DFT results

monoclinic CsTl2PuBr6 (#14) was studied in r2SCAN+U, where its calculated minimum direct energy gap equals 2.00 eV and its calculated E_g^SOC equals 1.81 eV.
B2 FeAl (+2% strain applied along the [110] axis) was studied in MS0 (remark: doubtful: the cells may be in different spin or electronic states, so their differences needn't come from the stated change), where its net spin moment equals 0.38 μB per atom.
A random alloy of Bi1.5Ir0.5Te3 (R-3m) was studied in r2SCAN+rVV10, where its ΔE_f equals -0.19 eV/atom.
monoclinic C4H6ClN3O4 (#14) was studied in r2SCAN+rVV10, where its electron effective mass m_e* along the b direction equals 1.9 m_0 and its a-axis electron effective mass equals 4.8 m_0.
Within r2SCAN+rVV10, ZnBeTe2 (Pmn21) (at 300 K) is found to have an a-axis lattice thermal conductivity of a single 100 nm grain of 8.9 W m-1 K-1, a b-axis lattice thermal conductivity of a single 100 nm grain of 6.1 W m-1 K-1 and a grain-interior phonon thermal conductivity parallel to c at 100 nm grain size of 6.3 W m-1 K-1.
Within r2SCAN+rVV10, orthorhombic Ba2Ge4Te3Se7 (#46) is found to have a ΔE_f of -0.76 eV/atom.
Within HSE06 + SOC, conduction-band electrons in orthorhombic CaAu2GeSe4 (#23) is found to have a maximum power factor divided by relaxation time at 300 K of 4.8 ×10¹⁰ W/(m K² s), a maximum power factor divided by relaxation time at 600 K of 14 ×10¹⁰ W/(m K² s) and a maximum power factor divided by relaxation time at 900 K of 24 ×10¹⁰ W/(m K² s).
Within r2SCAN+rVV10, hexagonal Ca6NiBi2 (#189) is found to have a ΔE_f of -0.57 eV/atom.